At the r2SCAN+rVV10 level, Rh(001)/WO2(111) shows a film–substrate separation of 1.94 Å. At the r2SCAN+U level, orthorhombic TaV2O6 in Amm2 shows a bulk modulus divided by modulus of rigidity of 1.94, a longitudinal sound velocity v_L of 7.43 km/s, a transverse wave speed c_T of 4.11 km/s, an average sound speed v_avg of 4.58 km/s, a Debye temperature of 619 K and a minimum phonon thermal conductivity of 1.8 W/m·K.